{"formula": "Sr2Ga5Ge3", "sg": "P-4m2", "xc": "r2SCAN meta-GGA", "unscreened plasma energy of free electrons [eV]": 5.45, "least unscreened plasma energy over polarisations [eV]": 1.38, "lowest plasmon [eV]": 13.24, "sunlight absorbed by an opaque piece [%]": 36, "daylight through a 10 nm film [%]": 18, "width of hyperbolic range [eV]": 0.11}
{"formula": "Zr4AuGa3", "sg": "Pmm2", "xc": "r2SCAN meta-GGA", "unscreened plasma energy of free electrons [eV]": 3.38, "least unscreened plasma energy over polarisations [eV]": 1.98, "lowest plasmon [eV]": 15.31, "plasmonic quality −ε1/ε2 at 633 nm": 0.01, "sunlight absorbed by an opaque piece [%]": 47, "daylight through a 10 nm film [%]": 35}
{"formula": "La2RuOsP2O2", "sg": "P-4m2", "xc": "r2SCAN meta-GGA", "unscreened plasma energy of free electrons [eV]": 2.67, "least unscreened plasma energy over polarisations [eV]": 0.31, "lowest plasmon [eV]": 16.24, "sunlight absorbed by an opaque piece [%]": 63, "daylight through a 10 nm film [%]": 34, "width of hyperbolic range [eV]": 0.38}
{"formula": "HfCu6Ga6", "sg": "Immm", "xc": "r2SCAN meta-GGA", "unscreened plasma energy of free electrons [eV]": 5.22, "least unscreened plasma energy over polarisations [eV]": 5.08, "lowest plasmon [eV]": 15.32, "plasmonic quality −ε1/ε2 at 633 nm": 0.06, "sunlight absorbed by an opaque piece [%]": 37, "daylight through a 10 nm film [%]": 19}
{"formula": "Ca2Co3Ir2B4", "sg": "Fmmm", "xc": "r2SCAN meta-GGA", "unscreened plasma energy of free electrons [eV]": 2.95, "least unscreened plasma energy over polarisations [eV]": 2.63, "lowest plasmon [eV]": 17.64, "sunlight absorbed by an opaque piece [%]": 47, "daylight through a 10 nm film [%]": 27, "width of hyperbolic range [eV]": 0.00}
{"formula": "Mg6AuIn", "sg": "P4/mmm", "xc": "r2SCAN meta-GGA", "unscreened plasma energy of free electrons [eV]": 7.09, "lowest plasmon [eV]": 10.87, "plasmonic quality −ε1/ε2 at 633 nm": 1.4, "sunlight absorbed by an opaque piece [%]": 18, "daylight through a 10 nm film [%]": 19, "width of hyperbolic range [eV]": 0.00}
{"formula": "La6CBi2N", "sg": "Fm-3m", "xc": "r²SCAN+rVV10", "unscreened plasma energy of free electrons [eV]": 4.49, "lowest plasmon [eV]": 10.69, "sunlight absorbed by an opaque piece [%]": 51, "daylight through a 10 nm film [%]": 58, "mean interband ε2 from 800 to 2500 nm": 19}
{"formula": "AuIn2Ga2", "sg": "P4/mbm", "xc": "r2SCAN meta-GGA", "unscreened plasma energy of free electrons [eV]": 7.34, "least unscreened plasma energy over polarisations [eV]": 6.90, "lowest plasmon [eV]": 12.12, "plasmonic quality −ε1/ε2 at 633 nm": 1.1, "sunlight absorbed by an opaque piece [%]": 18, "daylight through a 10 nm film [%]": 12}